Simulation summary

At the PBE+D3 level, InAlP<sub>2</sub> [P-4m2] (remark: doubtful: it includes the strain energy of another functional's geometry) shows a ΔH<sub>mix</sub> relative to InP (F-43m) and AlP (F-43m) of -41.52 meV/atom.